Calculated properties

| formula | symmetry | method | remark | result |
|---|---|---|---|---|
| CuNb10N12 | P-31m | r2SCAN | - | volume 11 Å³/atom |
| Ba2CdPoO6 | Fm-3m | r2SCAN | - | distance to the next valence band 0.00 eV |
| monoclinic FeC2O4·2H2O | - | r2SCAN+U+rVV10 | - | electron mass (at 8° from [101]) 2.8 m_e; electron mass (along b) 4.6 m_e; electron mass (at 4° from [10−1]) 5.7 m_e |
| Hf2ZrSnS8 | Pm | r2SCAN+D3(BJ) | - | hole mass (harmonic mean over directions) 0.831 m_e |
| Ag2 Br8 K1 Nb1 | P-1, no. 2 | r2SCAN+rVV10 | - | hole mass (at 15° from [1−1−1]) 1.3 m_e; hole mass (at 5° from [01−1]) 3.3 m_e; hole mass (at 11° from a) 11 m_e |
| Al4 Cu2 La1 Si1 | P4/nmm, no. 129 | r2SCAN | - | formation energy -0.5 eV/atom |
| Ga1 Mn5 S8 | F-43m, no. 216 | r2SCAN | metallic, and in good metals electrons carry most of the heat | bulk over shear modulus 4.00; longitudinal sound speed 5.16 km/s; transverse sound speed 2.23 km/s; mean sound speed 2.52 km/s; Debye temperature 282 K; minimum lattice thermal conductivity 0.76 W/(m K) |
| Ca7 Ge3 N2 (103) surface | I4/mmm, no. 139 | r2SCAN | - | work function 2.5 eV |
| ordered PbSnSe0.5S0.5Te | Pm, no. 6 | DD-RSH-CAM+SOC | doubtful: the gap is so narrow that the bands may be crossed or inverted | computed band gap 0.1 eV |
| Ta5 W1 | P4/mmm, no. 123 | r2SCAN | - | states at the Fermi level per eV per atom of its element (Ta 5d) 0.86; states at the Fermi level per eV per atom of its element (W 5d) 0.87 |
| Au1 Sc2 Zn3 | Pmm2, no. 25 | r2SCAN | - | electrons per atom (filled shells, Sc 3d) 2.1; band centre from the Fermi level (filled shells, Sc 3d) -1.89 eV; electrons per atom (filled shells, Au 5d) 9.6; band centre from the Fermi level (filled shells, Au 5d) -5.16 eV; electrons per atom (filled shells, Zn 3d) 9.9; band centre from the Fermi level (filled shells, Zn 3d) -7.38 eV |
| sulfur (S) | P3221, no. 154 | r2SCAN+D3(BJ) | - | hole mass (harmonic mean over directions) 1.452 m_e |